Calculated properties

r²SCAN predicts that orthorhombic EuIrGe2 in Cmcm, orthorhombic has an avg. Bader vol. (Eu) of 19.5 Å³, an avg. Bader vol. (Ir) of 23.4 Å³ and an avg. Bader vol. (Ge) of 19.5 Å³.

HSE gives tetragonal Y2CuZnSb2O2 in P-4m2, tetragonal a calculated VBM–CBM gap of 0.00 eV.

HSE predicts that Na3Ho2BiO6 in C2/m (remark: 4f levels left out) has a calculated minimum direct band gap of 4.46 eV.

r²SCAN gives rutile VO2 in P42/mnm (-1% uniaxial strain along [110]) (remark: without LO-TO splitting) a highest optical phonon frequency at Γ of 660 cm^-1. As measured, unstrained VO2 (low-temperature phase, P21/c) has a highest zone-centre phonon of 710 cm⁻¹ (infrared-active, E perpendicular to a_m, infrared spectroscopy).

GGA-PBEsol predicts that monoclinic Ag2HfS2Se in C2/m, monoclinic (under uniaxial strain of -1% in the [010] direction) has an atomic volume of 21.6 Å³/atom.

r²SCAN gives a (1 1 1)-oriented cubic Zr2C surface (terminated by 4 Zr, with 3 C beneath) a work function Φ of 4.47 eV.

r2SCAN+rVV10 gives amorphous titanium tantalum zirconium oxide (Ti0.5Ta0.26Zr0.24O2.13) (remark: a learned potential made the glass) a specific heat capacity in the harmonic approximation at 100 K of 0.171 J/(g K), a specific heat capacity in the harmonic approximation at 150 K of 0.270 J/(g K), a specific heat capacity in the harmonic approximation at 200 K of 0.348 J/(g K), a specific heat capacity in the harmonic approximation at 250 K of 0.408 J/(g K), a specific heat capacity in the harmonic approximation at 300 K of 0.451 J/(g K) and a specific heat capacity in the harmonic approximation at 400 K of 0.508 J/(g K).

r²SCAN gives tetragonal La2Rh4SnAs3 in P-4m2, tetragonal an avg. Bader vol. (La) of 21.0 Å³, an avg. Bader vol. (Rh) of 19.2 Å³, an avg. Bader vol. (Sn) of 18.5 Å³ and an avg. Bader vol. (As) of 18.5 Å³.